Computed values

formula  space group  system  functional  first-shell C bond distance (max.) [Å]  relative volume change [%]
C8H8OSe2  P-1  pressure: 2 GPa  HSE06+D3  1.501  -11.77